DFT results

GeTe2 (Pbcn) by hybrid DFT (HSE06) -> conventional cell volume 368.2 Å³, number of formula units Z 4
Bi1 P2 S3 Y6 (C2/m) by DFT (r2SCAN) -> unit cell volume (Z = 2) 563.5 Å³, volume per atom 23.48 Å³